melt-quenched amorphous Hf-Ti-O (cation ratio Hf:Ti = 62:38) by r²SCAN+rVV10 (remark: a learned potential made the glass; this method failed its lab check; its conductivities tend to be low) -> Allen-Feldman thermal conductivity at 100 K 0.387 W/m·K, Allen-Feldman thermal conductivity at 150 K 0.556 W/m·K, Allen-Feldman thermal conductivity at 200 K 0.688 W/m·K, Allen-Feldman thermal conductivity at 250 K 0.786 W/m·K, Allen-Feldman thermal conductivity at 400 K 0.950 W/m·K, Allen-Feldman thermal conductivity at 500 K 1.00 W/m·K
melt-quenched amorphous SiLaON (37.3 at.% Si, 2.8 at.% La, 22.2 at.% O and 37.7 at.% N) by r²SCAN+rVV10 (remark: a learned potential made the glass; this method failed its lab check; its conductivities tend to be low) -> Allen-Feldman thermal conductivity at 100 K 0.410 W/m·K, Allen-Feldman thermal conductivity at 150 K 0.653 W/m·K, Allen-Feldman thermal conductivity at 200 K 0.841 W/m·K, Allen-Feldman thermal conductivity at 250 K 0.982 W/m·K, Allen-Feldman thermal conductivity at 400 K 1.24 W/m·K, Allen-Feldman thermal conductivity at 500 K 1.33 W/m·K
amorphous Si52C23H18B7 at 1.902 g/cm³ by r²SCAN+rVV10 (remark: a learned potential made the glass; this method failed its lab check; its conductivities tend to be low) -> Allen-Feldman thermal conductivity at 600 K 0.595 W/m·K
amorphous Hf40Y28Ta27La5 oxide by r²SCAN+rVV10 (remark: a learned potential made the glass; this method failed its lab check; its conductivities tend to be low) -> Allen-Feldman thermal conductivity at 600 K 0.946 W/m·K
melt-quenched amorphous Al-Y-O (cation ratio Al:Y = 66:34) by r²SCAN+rVV10 (remark: a learned potential made the glass; this method failed its lab check; its conductivities tend to be low) -> Allen-Feldman thermal conductivity at 100 K 0.468 W/m·K, Allen-Feldman thermal conductivity at 150 K 0.687 W/m·K, Allen-Feldman thermal conductivity at 200 K 0.850 W/m·K, Allen-Feldman thermal conductivity at 250 K 0.968 W/m·K, Allen-Feldman thermal conductivity at 400 K 1.16 W/m·K, Allen-Feldman thermal conductivity at 500 K 1.23 W/m·K
amorphous Si63Y25Al12 oxynitride with 23% N by r²SCAN+rVV10 (remark: a learned potential made the glass; this method failed its lab check; its conductivities tend to be low) -> Allen-Feldman thermal conductivity at 100 K 0.414 W/m·K, Allen-Feldman thermal conductivity at 150 K 0.592 W/m·K, Allen-Feldman thermal conductivity at 200 K 0.721 W/m·K, Allen-Feldman thermal conductivity at 250 K 0.814 W/m·K, Allen-Feldman thermal conductivity at 400 K 0.978 W/m·K, Allen-Feldman thermal conductivity at 500 K 1.04 W/m·K
melt-quenched amorphous Se-Ge-S (26 at.% Ge and 13 at.% S, balance Se) by r²SCAN+rVV10 (remark: a learned potential made the glass; this method failed its lab check; its conductivities tend to be low) -> Allen-Feldman thermal conductivity at 100 K 0.119 W/m·K, Allen-Feldman thermal conductivity at 150 K 0.127 W/m·K, Allen-Feldman thermal conductivity at 200 K 0.131 W/m·K, Allen-Feldman thermal conductivity at 250 K 0.133 W/m·K, Allen-Feldman thermal conductivity at 400 K 0.135 W/m·K, Allen-Feldman thermal conductivity at 500 K 0.136 W/m·K
amorphous Zr53La23Hf12Ti12 oxide by r²SCAN+rVV10 (remark: a learned potential made the glass; this method failed its lab check; its conductivities tend to be low) -> Allen-Feldman thermal conductivity at 600 K 1.04 W/m·K
melt-quenched amorphous Te-Ge-Se (34 at.% Ge and 29 at.% Se, balance Te) by r²SCAN+rVV10 (remark: a learned potential made the glass; this method failed its lab check; its conductivities tend to be low) -> Allen-Feldman thermal conductivity at 100 K 0.131 W/m·K, Allen-Feldman thermal conductivity at 150 K 0.137 W/m·K, Allen-Feldman thermal conductivity at 200 K 0.140 W/m·K, Allen-Feldman thermal conductivity at 250 K 0.141 W/m·K, Allen-Feldman thermal conductivity at 400 K 0.142 W/m·K, Allen-Feldman thermal conductivity at 500 K 0.143 W/m·K
melt-quenched amorphous HfZrON (26.9 at.% Hf, 7.2 at.% Zr, 61.3 at.% O and 4.6 at.% N) by r²SCAN+rVV10 (remark: a learned potential made the glass; this method failed its lab check; its conductivities tend to be low) -> Allen-Feldman thermal conductivity at 600 K 1.02 W/m·K
melt-quenched amorphous aluminum yttrium zirconium oxide (Al0.5Y0.38Zr0.12O1.56) by r²SCAN+rVV10 (remark: a learned potential made the glass; this method failed its lab check; its conductivities tend to be low) -> Allen-Feldman thermal conductivity at 600 K 1.20 W/m·K
melt-quenched amorphous indium zinc tungsten oxide (In0.64Zn0.23W0.13O1.58) by r²SCAN+rVV10 (remark: a learned potential made the glass; this method failed its lab check; its conductivities tend to be low) -> Allen-Feldman thermal conductivity at 100 K 0.418 W/m·K, Allen-Feldman thermal conductivity at 150 K 0.544 W/m·K, Allen-Feldman thermal conductivity at 200 K 0.631 W/m·K, Allen-Feldman thermal conductivity at 250 K 0.690 W/m·K, Allen-Feldman thermal conductivity at 400 K 0.781 W/m·K, Allen-Feldman thermal conductivity at 500 K 0.808 W/m·K
amorphous Hf57Ti23Mg20 oxide by r²SCAN+rVV10 (remark: a learned potential made the glass; this method failed its lab check; its conductivities tend to be low) -> Allen-Feldman thermal conductivity at 600 K 1.04 W/m·K
melt-quenched amorphous SiAlON (32.5 at.% Si, 3.6 at.% Al, 51.1 at.% O and 12.8 at.% N) by r²SCAN+rVV10 (remark: a learned potential made the glass; this method failed its lab check; its conductivities tend to be low) -> Allen-Feldman thermal conductivity at 600 K 1.26 W/m·K
melt-quenched amorphous zirconium titanium bismuth oxide (Zr0.65Ti0.22Bi0.13O1.935) by r²SCAN+rVV10 (remark: a learned potential made the glass; this method failed its lab check; its conductivities tend to be low) -> Allen-Feldman thermal conductivity at 100 K 0.440 W/m·K, Allen-Feldman thermal conductivity at 150 K 0.641 W/m·K, Allen-Feldman thermal conductivity at 200 K 0.787 W/m·K, Allen-Feldman thermal conductivity at 250 K 0.889 W/m·K, Allen-Feldman thermal conductivity at 400 K 1.05 W/m·K, Allen-Feldman thermal conductivity at 500 K 1.10 W/m·K
amorphous Ti51Al49 oxide by r²SCAN+rVV10 (remark: a learned potential made the glass; this method failed its lab check; its conductivities tend to be low) -> Allen-Feldman thermal conductivity at 100 K 0.544 W/m·K, Allen-Feldman thermal conductivity at 150 K 0.844 W/m·K, Allen-Feldman thermal conductivity at 200 K 1.07 W/m·K, Allen-Feldman thermal conductivity at 250 K 1.24 W/m·K, Allen-Feldman thermal conductivity at 400 K 1.51 W/m·K, Allen-Feldman thermal conductivity at 500 K 1.60 W/m·K